DFT results

1. Ti3PtO [I4/mcm]: r²SCAN interband ε2 at 0.5 eV 62, interband ε2 at 0.75 eV 43, interband ε2 at 1 eV 34, interband ε2 at 1.25 eV 36, interband ε2 at 1.5 eV 29, interband ε2 at 2 eV 16
2. FeAlCr2O6 [R3]: HSE06 magnetic moment 0.00 μ_B/atom
3. thortveitite-type Lu2Si2O7(010) grown on cubic Si(111), coincidence cell 2: r2SCAN+rVV10 minimum atom–atom distance between film and substrate 1.72 Å
4. RhV4W3 [#47]: r²SCAN mean atoms-in-molecules (AIM) charge on V 0.84 e, mean atoms-in-molecules (AIM) charge on W -0.70 e, mean atoms-in-molecules (AIM) charge on Rh -1.29 e
5. GdRuPd [Imma]: GGA-PBEsol crystal density 11.35 g cm⁻³, ⟨dNN⟩ 2.737 Å, unit-cell parameter a 5.047 Å, b-axis length 5.351 Å, lattice parameter c 7.902 Å, average distance between Gd and its 16 nearest neighbours 3.161 Å
6. Br7Li2Mn2 [#12]: r2SCAN+U+rVV10 minimum manganese–bromine bond distance d_min 2.49 Å, minimum lithium–bromine bond distance d_min 2.63 Å
7. NbPd3Ta [#63], lattice fixed to that of TaNbAu3: r²SCAN ⟨dNN⟩ 2.844 Å, mean distance between the palladium site and the 12 closest atoms 2.924 Å
8. AlC3Nb4 [#194]: the RPA on formation and cohesion (on r2SCAN's orbitals) atomisation energy per atom within the random phase approximation (RPA) 7.22 eV atom⁻¹, RPA-calculated E_form -0.674 eV atom⁻¹
9. As4SbSn3 [#65]: r²SCAN DOS at the Fermi level 0.37 per eV per atom
10. tetragonal BaHI(001) grown on cubic AlAs(110): r2SCAN+rVV10 work of separation 0.166 J/m^2, minimum atom–atom distance between film and substrate 3.62 Å, interfacial dipole energy -0.110 eV
11. Cu3Ga2Hf2Ni [#156]: GGA-PBEsol density of electronic states g(E) within roughly 0.4 eV on either side of the Fermi level 0.446 states/eV per atom
12. In3Ga4BAs8 [P3m1]: GGA-PBEsol average volume per atom 23.6 Å³/atom
13. LiN4OsSr2 [#11]: HSE06 calculated minimum direct band gap 0.86 eV
14. Bi3VO7 [P-1], interstitial H: r2SCAN, against HSE06's band edges donor ionisation energy (EC − ED) 0.89 eV, deepest defect transition level, from the nearer of the VBM and CBM 0.89 eV, acceptor ionization energy 2.94 eV, H⁺ interstitial formation energy at the top of the valence band (chemical potential from H2 gas) -1.73 eV
15. BrCeSe [#14]: r2SCAN+rVV10 Ce magnetic moment 1.00 Bohr magnetons
16. AgAl2AuSr [#44]: r²SCAN bulk elastic modulus 69 GPa
17. BaCaCl6Sn [#163]: r2SCAN+rVV10 E_hull 72 meV/atom, cohesive energy (E_coh) 4.03 eV atom⁻¹, crystal density 2.93 g cm⁻³, SOC-corrected formation energy -2.276 eV atom⁻¹
18. BiF5Ge [#1], p-type carriers: HSE06 + spin-orbit coupling Seebeck coefficient S at T = 300 K and doping concentration 1e+18 cm⁻³ 674 μV/K, Seebeck coefficient S at T = 300 K and doping concentration 1e+19 cm⁻³ 476 μV/K, Seebeck coefficient S at T = 300 K and doping concentration 1e+20 cm⁻³ 282 μV/K, Seebeck coefficient S at T = 300 K and doping concentration 1e+21 cm⁻³ 119 μV/K
19. Mn3Cr3Te8 [R-3m]: r2SCAN+rVV10 magnetisation μ0M 0.70 T, spin polarization at the Fermi level 100 %
20. RbLi2F3 [I4/mmm]: WC ΔHf -2.95 eV atom⁻¹
21. Au6LaSi2 [#123]: vdW-DF3-opt1 density of electronic states g(E) within roughly 0.2 eV on either side of the Fermi level 0.389 states/eV per atom
22. AlLaO6Te [#163], p-type carriers: r2SCAN + spin-orbit coupling maximum S²σ/τ at 300 K 19 ×10¹⁰ W/(m K² s), maximum S²σ/τ at 600 K 25 ×10¹⁰ W/(m K² s), maximum S²σ/τ at 900 K 25 ×10¹⁰ W/(m K² s)
23. CGa2V6 [#139], (100) in-plane biaxial strain of +1.5%, no out-of-plane cell relaxation: r²SCAN density of electronic states g(E) within roughly 0.2 eV on either side of the Fermi level 0.774 states/eV per atom, strain-induced change in total energy 5.901 meV/atom, mean biaxial stress (tension positive) 5.228 GPa
24. Pm-3m YAg(100) on Im-3m W(100), fit 4: r2SCAN+rVV10 work of separation 3.71 J/m^2, minimum atom–atom distance between film and substrate 2.90 Å, contact potential -0.808 eV
25. AgCu2P2Y [#164]: r²SCAN interband ε2 at 0.5 eV 0.31, interband ε2 at 0.75 eV 4.8, interband ε2 at 1 eV 12, interband ε2 at 1.25 eV 14, interband ε2 at 1.5 eV 17, interband ε2 at 2 eV 18
26. Mn2FeTaO6 [R3]: r2SCAN+U and HSE06 second-order elastic constant C11 316 GPa, second-order elastic constant C12 155 GPa, second-order elastic constant C13 121 GPa, second-order elastic constant C33 245 GPa, second-order elastic constant C44 72.0 GPa, second-order elastic constant C14 10.2 GPa
27. AmPd2 [#227]: r²SCAN magnitude of the spin contribution to the americium magnetic moment in the presence of SOC 6.31 Bohr magnetons, total spin magnetization with SOC 6.75 μB per formula unit
28. AgRh5S8 [#216]: r²SCAN interband ε2 at 3 eV 13, interband ε2 at 5 eV 7.0
29. hexagonal WN(0001) grown on cubic SrHg(111): r2SCAN+rVV10 work of separation 3.07 J/m^2, minimum atom–atom distance between film and substrate 2.48 Å, contact potential 4.21 eV
30. Mo2O8PuRb [#164]: r2SCAN shifted to the HSE06 gap calculated onset energy in excess of the band gap Eg 0.16 eV, direct absorption onset at α = 10 μm⁻¹ 2.96 eV, α_dir(589 nm) 0.00 per μm, maximum theoretical PV efficiency for a 0.5-micrometer-thick absorber (direct absorption only) 8.5 %
31. Sc3CuC4 [Immm]: r²SCAN second-order elastic constant C44 67.4 GPa, second-order elastic constant C55 112 GPa, second-order elastic constant C66 126 GPa
32. AmZn5 [#191]: r²SCAN unscreened plasma energy of the conduction electrons 4.25 eV, minimum unscreened ħω_p over polarizations 4.10 eV, ħω of the lowest plasmon 12.43 eV, plasmonic figure of merit −ε′/ε″ at 633 nm 0.13, percentage of solar radiation absorbed by an opaque slab 36 %, T_lum (film thickness 10 nm) 21 %